Calculated properties

At the r²SCAN level, ScNpMoO6 (P42nm) shows a DOS effective mass m_d* of the conduction band of 5.9 m_e, an effective DOS N_c (T = 300 K) of 3.6e+20 cm^-3, an energy distance to the next-lowest conduction band with the same spin orientation of 0.00 eV, an E_CBM(opposite spin) − E_CBM of 0.59 eV, an effective mass (holes) of 22 m_e and a m_h* (DOS) of 14 m_e.
At the r²SCAN level, V5S8 (C2/m) shows a DOS effective mass m_d* of the conduction band of 7.2 m_e, an effective DOS N_c (T = 300 K) of 4.9e+20 cm^-3, an energy distance to the next-lowest conduction band with the same spin orientation of 0.00 eV, an effective mass (holes) of 1.2 m_e, a m_h* (DOS) of 1.8 m_e and a VB effective density of states at 300 K of 6.1e+19 cm^-3.
At the r²SCAN level, Sr2Zn2As3 (C2/m) shows a DOS effective mass m_d* of the conduction band of 0.50 m_e, an effective DOS N_c (T = 300 K) of 8.8e+18 cm^-3, an energy of the next conduction band above the lowest one of 0.23 eV, an effective mass (holes) of 0.42 m_e, a m_h* (DOS) of 1.2 m_e and a VB effective density of states at 300 K of 3.1e+19 cm^-3.
According to r2SCAN+U, CaMnP2O7 (P21/c) has a DOS effective mass m_d* of the conduction band of 0.51 m_e, an effective DOS N_c (T = 300 K) of 9.2e+18 cm^-3, an energy distance to the next-lowest conduction band with the same spin orientation of 0.56 eV, a m_h* (DOS) of 14 m_e, a VB effective density of states at 300 K of 1.4e+21 cm^-3 and a VB1–VB2 splitting in the spin channel of the VBM of 0.13 eV.
At the r²SCAN level, Na2SrPbF6 (R3) shows a DOS effective mass m_d* of the conduction band of 0.93 m_e, an effective DOS N_c (T = 300 K) of 2.3e+19 cm^-3, an energy of the next conduction band above the lowest one of 1.59 eV, an effective mass (holes) of 7.7 m_e, a m_h* (DOS) of 17 m_e and a VB effective density of states at 300 K of 1.7e+21 cm^-3.
According to r2SCAN+rVV10, AgInGa2Cl8 (P-3) has a DOS effective mass m_d* of the conduction band of 0.65 m_e, an effective DOS N_c (T = 300 K) of 1.3e+19 cm^-3, an energy of the next conduction band above the lowest one of 0.68 eV, an effective mass (holes) of 7.0 m_e, a m_h* (DOS) of 11 m_e and a VB effective density of states at 300 K of 9e+20 cm^-3.
At the r²SCAN level, ordered OsAs0.5P1.5 (Pm) shows a DOS effective mass m_d* of the conduction band of 1.4 m_e, an effective DOS N_c (T = 300 K) of 4.2e+19 cm^-3, an energy of the next conduction band above the lowest one of 0.34 eV, an effective mass (holes) of 1.1 m_e, a m_h* (DOS) of 2.2 m_e and a VB effective density of states at 300 K of 8.1e+19 cm^-3.
According to r2SCAN+rVV10, Cs3Pr2ScSe6 (C2/m) has a DOS effective mass m_d* of the conduction band of 1.3 m_e, an effective DOS N_c (T = 300 K) of 3.7e+19 cm^-3, an energy of the next conduction band above the lowest one of 0.37 eV, an effective mass (holes) of 0.81 m_e, a m_h* (DOS) of 1.4 m_e and a VB effective density of states at 300 K of 4.1e+19 cm^-3.
According to r2SCAN+rVV10, C26H26BrN3O3 (P1) has a DOS effective mass m_d* of the conduction band of 15 m_e, an effective DOS N_c (T = 300 K) of 1.4e+21 cm^-3, an energy of the next conduction band above the lowest one of 1.55 eV, an effective mass (holes) of 19 m_e, a m_h* (DOS) of 7.7 m_e and a VB effective density of states at 300 K of 5.3e+20 cm^-3.
According to r²SCAN, CsTlZnF6 (Imma) has a DOS effective mass m_d* of the conduction band of 0.71 m_e, an effective DOS N_c (T = 300 K) of 1.5e+19 cm^-3, an energy of the next conduction band above the lowest one of 1.79 eV, an effective mass (holes) of 1.6 m_e, a m_h* (DOS) of 1.9 m_e and a VB effective density of states at 300 K of 6.5e+19 cm^-3.
At the r2SCAN+rVV10 level, Cs2SrI2Cl2 (I4/mmm) shows a DOS effective mass m_d* of the conduction band of 0.35 m_e, an effective DOS N_c (T = 300 K) of 5.2e+18 cm^-3, an energy of the next conduction band above the lowest one of 0.26 eV, an effective mass (holes) of 3.1 m_e, a m_h* (DOS) of 5.7 m_e and a VB effective density of states at 300 K of 3.4e+20 cm^-3.
At the r²SCAN level, wurtzite-derived beta-CuGaO2 shows a DOS effective mass m_d* of the conduction band of 0.88 m_e, an effective DOS N_c (T = 300 K) of 2.1e+19 cm^-3, an energy of the next conduction band above the lowest one of 3.19 eV, an effective mass (holes) of 15 m_e, a m_h* (DOS) of 19 m_e and a VB effective density of states at 300 K of 2.2e+21 cm^-3.
At the r²SCAN level, Bi2(SO4)3 (C2/c) shows a DOS effective mass m_d* of the conduction band of 2.3 m_e, an effective DOS N_c (T = 300 K) of 8.7e+19 cm^-3, an energy of the next conduction band above the lowest one of 0.16 eV, an effective mass (holes) of 2.2 m_e, a m_h* (DOS) of 2.2 m_e and a VB effective density of states at 300 K of 8.2e+19 cm^-3.
At the r2SCAN+rVV10 level, C6H5N3O2 (P212121) shows a DOS effective mass m_d* of the conduction band of 5.7 m_e, an effective DOS N_c (T = 300 K) of 3.4e+20 cm^-3, an energy of the next conduction band above the lowest one of 0.00 eV, an effective mass (holes) of 12 m_e, a m_h* (DOS) of 10 m_e and a VB effective density of states at 300 K of 8.4e+20 cm^-3.
According to r²SCAN, Al2(HPO3)3·4H2O (P21) has a DOS effective mass m_d* of the conduction band of 2.5 m_e, an effective DOS N_c (T = 300 K) of 9.9e+19 cm^-3, an energy of the next conduction band above the lowest one of 0.51 eV, an effective mass (holes) of 17 m_e, a m_h* (DOS) of 13 m_e and a VB effective density of states at 300 K of 1.2e+21 cm^-3.
At the r2SCAN+rVV10 level, C10H10Br2O6 (Cc) shows a DOS effective mass m_d* of the conduction band of 11 m_e, an effective DOS N_c (T = 300 K) of 8.7e+20 cm^-3, an energy of the next conduction band above the lowest one of 0.00 eV, an effective mass (holes) of 4.9 m_e, a m_h* (DOS) of 7.6 m_e and a VB effective density of states at 300 K of 5.3e+20 cm^-3.
At the r²SCAN level, Dy(HCO2)3 (R3m) shows a DOS effective mass m_d* of the conduction band of 2.1 m_e, an effective DOS N_c (T = 300 K) of 7.5e+19 cm^-3, an energy of the next conduction band above the lowest one of 0.00 eV, an effective mass (holes) of 2.1 m_e, a m_h* (DOS) of 12 m_e and a VB effective density of states at 300 K of 1.1e+21 cm^-3.
At the r2SCAN+U level, Fe4Ti2O9 (Cc) shows a DOS effective mass m_d* of the conduction band of 12 m_e, an effective DOS N_c (T = 300 K) of 1.1e+21 cm^-3, an energy distance to the next-lowest conduction band with the same spin orientation of 0.04 eV, a m_h* (DOS) of 25 m_e, a VB effective density of states at 300 K of 3.2e+21 cm^-3 and a VB1–VB2 splitting in the spin channel of the VBM of 0.05 eV.
According to r2SCAN+U, Na4GaCr3O8 (R-3m) has a DOS effective mass m_d* of the conduction band of 2.0 m_e, an effective DOS N_c (T = 300 K) of 6.8e+19 cm^-3, an energy distance to the next-lowest conduction band with the same spin orientation of 0.08 eV, an effective mass (holes) of 5.4 m_e, a m_h* (DOS) of 6.6 m_e and a VB effective density of states at 300 K of 4.3e+20 cm^-3.
According to r2SCAN+rVV10, Cs4HSeBr (I4mm) has a DOS effective mass m_d* of the conduction band of 0.43 m_e, an effective DOS N_c (T = 300 K) of 7.2e+18 cm^-3, an energy of the next conduction band above the lowest one of 0.52 eV, an effective mass (holes) of 3.1 m_e, a m_h* (DOS) of 4.1 m_e and a VB effective density of states at 300 K of 2.1e+20 cm^-3.
According to r2SCAN+rVV10, C15H14F3N3O3 (P-1) has a DOS effective mass m_d* of the conduction band of 8.4 m_e, an effective DOS N_c (T = 300 K) of 6.1e+20 cm^-3, an energy of the next conduction band above the lowest one of 0.23 eV, an effective mass (holes) of 31 m_e, a m_h* (DOS) of 14 m_e and a VB effective density of states at 300 K of 1.3e+21 cm^-3.
At the r²SCAN level, Cs2PdCdH6 (Fm-3m) shows a DOS effective mass m_d* of the conduction band of 6.7 m_e, an effective DOS N_c (T = 300 K) of 4.3e+20 cm^-3, an energy of the next conduction band above the lowest one of 0.00 eV, an effective mass (holes) of 0.27 m_e, a m_h* (DOS) of 0.83 m_e and a VB effective density of states at 300 K of 1.9e+19 cm^-3.
According to r²SCAN, KAgGeF6 (P312) has a DOS effective mass m_d* of the conduction band of 0.65 m_e, an effective DOS N_c (T = 300 K) of 1.3e+19 cm^-3, an energy of the next conduction band above the lowest one of 3.70 eV, an effective mass (holes) of 44 m_e, a m_h* (DOS) of 35 m_e and a VB effective density of states at 300 K of 5.2e+21 cm^-3.
At the r2SCAN+rVV10 level, LiAg3HfTe4 (P-43m) shows a DOS effective mass m_d* of the conduction band of 3.0 m_e, an effective DOS N_c (T = 300 K) of 1.3e+20 cm^-3, an energy of the next conduction band above the lowest one of 0.20 eV, an effective mass (holes) of 0.61 m_e, a m_h* (DOS) of 1.3 m_e and a VB effective density of states at 300 K of 3.9e+19 cm^-3.
At the r²SCAN level, Li4Sc3NpSe8 (R-3m) shows a DOS effective mass m_d* of the conduction band of 1.1 m_e, an effective DOS N_c (T = 300 K) of 2.9e+19 cm^-3, an energy distance to the next-lowest conduction band with the same spin orientation of 0.00 eV, an effective mass (holes) of 0.99 m_e, a m_h* (DOS) of 2.8 m_e and a VB effective density of states at 300 K of 1.2e+20 cm^-3.
At the r²SCAN level, NaZn3(H2AsO4)(AsO4)2 (C2/c) shows a DOS effective mass m_d* of the conduction band of 0.36 m_e, an effective DOS N_c (T = 300 K) of 5.3e+18 cm^-3, an energy of the next conduction band above the lowest one of 1.96 eV, an effective mass (holes) of 2.3 m_e, a m_h* (DOS) of 4.0 m_e and a VB effective density of states at 300 K of 2e+20 cm^-3.
At the r2SCAN+U level, Ca3Ni3(AsO4)4 (P21/c) shows a DOS effective mass m_d* of the conduction band of 14 m_e, an effective DOS N_c (T = 300 K) of 1.3e+21 cm^-3, an energy distance to the next-lowest conduction band with the same spin orientation of 0.00 eV, an effective mass (holes) of 28 m_e, a m_h* (DOS) of 13 m_e and a VB effective density of states at 300 K of 1.2e+21 cm^-3.
According to r2SCAN+U, Fr3WF8 (I-42m) has a DOS effective mass m_d* of the conduction band of 2.0 m_e, an effective DOS N_c (T = 300 K) of 6.9e+19 cm^-3, an energy distance to the next-lowest conduction band with the same spin orientation of 0.77 eV, an E_CBM(opposite spin) − E_CBM of 0.17 eV, an effective mass (holes) of 22 m_e and a m_h* (DOS) of 13 m_e.
According to r2SCAN+rVV10, RbTlPdCl4 (Pmmm) has a DOS effective mass m_d* of the conduction band of 1.5 m_e, an effective DOS N_c (T = 300 K) of 4.8e+19 cm^-3, an energy of the next conduction band above the lowest one of 3.21 eV, an effective mass (holes) of 2.0 m_e, a m_h* (DOS) of 1.8 m_e and a VB effective density of states at 300 K of 6.3e+19 cm^-3.
According to r²SCAN, La(CN2)F (P21/m) has a DOS effective mass m_d* of the conduction band of 1.4 m_e, an effective DOS N_c (T = 300 K) of 4.3e+19 cm^-3, an energy of the next conduction band above the lowest one of 0.51 eV, an effective mass (holes) of 1.1 m_e, a m_h* (DOS) of 1.3 m_e and a VB effective density of states at 300 K of 3.9e+19 cm^-3.
At the r2SCAN+rVV10 level, RaHgBr4 (I41/amd) shows a DOS effective mass m_d* of the conduction band of 0.34 m_e, an effective DOS N_c (T = 300 K) of 4.9e+18 cm^-3, an energy of the next conduction band above the lowest one of 0.99 eV, an effective mass (holes) of 3.6 m_e, a m_h* (DOS) of 11 m_e and a VB effective density of states at 300 K of 8.5e+20 cm^-3.
According to r2SCAN+rVV10, C24H26N4Ni2O16 (P-1) has a DOS effective mass m_d* of the conduction band of 9.9 m_e, an effective DOS N_c (T = 300 K) of 7.9e+20 cm^-3, an energy distance to the next-lowest conduction band with the same spin orientation of 0.09 eV, a m_h* (DOS) of 19 m_e, a VB effective density of states at 300 K of 2e+21 cm^-3 and a VB1–VB2 splitting in the spin channel of the VBM of 0.43 eV.